r²SCAN+rVV10 gives a-Hf22.2Si6.9Zr5.5O57.5N7.8 (remark: a learned potential made the glass) a high-frequency dielectric constant of 4.33 and a static dielectric constant ε_0 of 17.8.